Simulation summary

1. BaS₃ (space group P2₁2₁2), absolute temperature 300 K: r²SCAN+rVV10 frequency at 50% cumulative lattice thermal conductivity 35 1/cm, frequency at 90% cumulative lattice thermal conductivity 106 1/cm
2. YSc₂In₃Te₆ (space group C2/m): DFT (PBEsol) cell volume per atom 30.0 Å3/atom
3. CeHg2Bi (space group P4/mmm): DFT (r2SCAN) (remark: the magnetic order is undecided) total magnetic moment per atom 0.00 μB/atom
4. Cu₂HgSnTe₂S₂ (space group Fmm2): r²SCAN with spin–orbit coupling (remark: The undoped crystal's own electrons and holes change the coefficient by 10 μV/K or more up to 10²⁰ per cm³ at 300 K, up to 10²⁰ at 600 K and up to 10²¹ at 900 K, and the second set's often at heavier doping and lower temperature too. Those values, of which some even have their sign reversed, hang on the overlap, and on giving electrons and holes the same relaxation time. r2SCAN can close a real gap. HSE06 gives these bands a gap of 0.23 eV) intrinsic σ/τ along the a axis at room temperature 6.3 ×10¹⁸ per Ω m s, intrinsic σ/τ along the a axis at 600 K 7.9 ×10¹⁸ per Ω m s, intrinsic σ/τ along the a axis at 900 K 11 ×10¹⁸ per Ω m s, b-axis electrical conductivity per relaxation time σ/τ of the undoped material at room temperature 7.4 ×10¹⁸ per Ω m s, b-axis electrical conductivity per relaxation time σ/τ of the undoped material at 600 K 10 ×10¹⁸ per Ω m s, b-axis electrical conductivity per relaxation time σ/τ of the undoped material at 900 K 15 ×10¹⁸ per Ω m s
5. In₃Ga (space group Pm-3m): PET-OMAD-S (machine-learned potential) cell volume per atom 23.8 Å3/atom
6. chalcopyrite-type ZnGeP₂: hybrid DFT (HSE06) calculated minimum direct band gap 2.04 eV, calculated Eg^SOC 1.88 eV; vs measured: smallest direct gap = 2.37 eV (chalcopyrite, 298 K), band gap = 2.2 eV (chalcopyrite, 298 K)
7. PbIn2SnO6 (space group R-3): hybrid DFT (HSE06) electron effective mass 0.30 m₀
8. LaPtSi (space group I4₁md): DFT (r2SCAN) principal component of the electric field gradient at the lanthanum site 3.63 ×10²¹ V/m², quadrupole asymmetry parameter for lanthanum 0.63, magnitude of the La quadrupole coupling constant 18.1 MHz, highest NQR transition frequency for La 3.71 MHz, principal component of the electric field gradient at the silicon site 1.16 ×10²¹ V/m²
9. Ga₄PAs₂Sb (space group P-42m): PET-OMAD-S (machine-learned potential) (remark: without LO-TO splitting) top zone-centre optical mode 322 1/cm
10. TiTa₂Se₂S₄ (space group P3m1): hybrid DFT (HSE06) calculated Eg 0.00 eV
11. CaBe₂P₂ (space group P-3m1): HSE06 with spin–orbit coupling intrinsic σ/τ at 900 K 0.0034 ×10¹⁸ per Ω m s
12. Ca₄GeBr₅ (space group C2/m): r²SCAN+rVV10 principal component of the electric field gradient at the germanium site 23.9 ×10²¹ V/m², quadrupole asymmetry parameter for germanium 0.26, magnitude of the Ge quadrupole coupling constant 113 MHz, highest NQR transition frequency for Ge 18.8 MHz
13. SrMg₅Al₂ (space group Immm): DFT (r2SCAN) cell volume per atom 25.2 Å3/atom
14. Ge3F8 (space group P21/c), Ge vacancy, site 4e at 0.37 0.09 0.33: r²SCAN+rVV10 with HSE06 band edges (remark: further charges may be stable) (0/2-) thermodynamic transition level above the valence band edge 2.11 eV, (0/2-) thermodynamic transition level below the conduction band edge 3.76 eV
15. LiTiBr4 (space group P2/m): r²SCAN+U+rVV10 magnitude of the Ti quadrupole coupling constant 30.3 MHz, highest NQR transition frequency for Ti 6.49 MHz
16. Bi₂Si₃O₉ (space group P6₃/m): the Bethe-Salpeter equation for an X-ray absorption spectrum (on r²SCAN's bands) (remark: at one of O's 2 sites) BSE absorption cross-section at the first O K-edge peak 1.45 Mb
17. Co₂RuIr₉ (space group P4/mmm): DFT (r2SCAN) cell volume per atom 13.7 Å3/atom
18. Rh₃SnBi₂ (space group Cmcm): DFT (r2SCAN) L* value 77, a* coordinate in CIELAB color space 3, b* 7, C* value in CIELAB color space 8
19. NaLiTeO4 (space group I-4), +2.4% uniaxial strain along [110]: DFT (r2SCAN) min. optical phonon freq. at Γ (imag. as negative) 143.1 1/cm
20. Ni₆Co₃S₈ (space group Imm2): DFT (r2SCAN) Ni 3d projected DOS at the Fermi level (states/eV per Ni atom) 0.77, Co 3d projected DOS at the Fermi level (states/eV per Co atom) 0.77, S 3p projected DOS at the Fermi level (states/eV per S atom) 0.40
21. LiCuAg₃Zn₄ (space group Imm2): DFT (r2SCAN) ρ 8.242 g cm⁻³, mean nearest-neighbor separation 2.619 Å, unit cell dimension a 3.958 Å, b-axis lattice constant 8.124 Å, cell length c 8.216 Å, avg. distance from Ag to its 12 NNs 2.783 Å
22. MgCoPdO4 (space group Imma): r²SCAN+U ⟨ωph⟩ 375 1/cm, TD derived from the average phonon frequency 719 K, largest gap in the vibrational density of states (VDOS) 0 1/cm, zero-point energy correction 69.7 meV/atom, gravimetric heat capacity at constant volume (298 K) 0.517 J g⁻¹ K⁻¹
23. a-TeO₂, antimony replacing tellurium: hybrid DFT (HSE06) (remark: this method failed its lab check; a learned potential made the glass) standard deviation of the (+1/0) charge transition level above the VBM across sites 0.42 eV, standard deviation of the (0/-1) charge transition level above the VBM across sites 0.34 eV, standard deviation of the (+1/-1) charge transition level above the VBM across sites 0.31 eV
24. alpha-Co (space group P6₃/mmc): SevenNet-l3i5 (machine-learned potential) min. optical phonon freq. at Γ (imag. as negative) 128.2 1/cm
25. langasite-type Ba₃Ga₃TaSi₂O₁₄: hybrid DFT (HSE06) calculated minimum direct band gap 5.74 eV, calculated Eg^SOC 5.62 eV, calculated minimum vertical band gap in the presence of SOC 5.74 eV
26. CuIn₃P₂S₂ (space group P-4m2): DFT (r2SCAN) principal component of the electric field gradient at the sulfur site 6.16 ×10²¹ V/m², quadrupole asymmetry parameter for sulfur 0.90, magnitude of the S quadrupole coupling constant 10.3 MHz, highest NQR transition frequency for S 5.83 MHz
27. Mg(HF₂)₂ (space group Fddd): r²SCAN with spin–orbit coupling spin-orbit-induced spin splitting in the valence band 0.00 meV, linear-in-k valence-band spin-splitting parameter 0.00 eV Å, conduction-electron spin splitting 0.00 meV, conduction band spin splitting parameter αc 0.00 eV Å
28. CaMnO₃ (space group R-3), absolute temperature 600 K: r²SCAN+U phonon frequency at 50% of cumulative κ_lat (grain size 100 nm) 96 1/cm, phonon frequency at 90% of cumulative κ_lat (grain size 100 nm) 288 1/cm
29. CH₅FO₄PSc (space group P2₁2₁2₁): r²SCAN+rVV10 shifted to the HSE06 gap static refractive index n(0) 1.59, ε_inf 2.53, optical constant n at 589 nm 1.60, optical anisotropy Δn in the long-wavelength limit 0.004, birefringence at a wavelength of 589 nm 0.005, νd 66
30. HfZrN₂ (space group Pmmn), sodium replacing hafnium, 1 out of 8: HSE12 density of states N(E) averaged over approximately EF ± 0.4 eV 0.190 states/eV per atom
31. FePd₂Rh (space group I-4m2), under 4 GPa: DFT (r2SCAN) density of states N(E) averaged over approximately EF ± 0.2 eV 0.905 states/eV per atom, mean Fermi velocity ⟨vF⟩ 2.968 10⁵ m/s, near-EF spin polarization -38.07 %, largest on-site spin moment 3.420 Bohr magnetons
32. N₂H₉InP₂O₈ (space group Fdd2): DFT (r2SCAN) (remark: has imaginary modes; without LO-TO splitting) top zone-centre optical mode 3342 1/cm